When AlGa2In3As6 in Pmm2, No. 25 is calculated with PET-OMat-S (machine-learned potential), the unit cell volume is 318.8 Å³, the number of atoms in the cell is 12 and the volume per atom is 26.57 Å³. We ran hybrid DFT (HSE06) on chalcopyrite AgAlS2 in I-42d and found that its cell volume is 342.4 Å³ and its number of atoms in the cell is 16.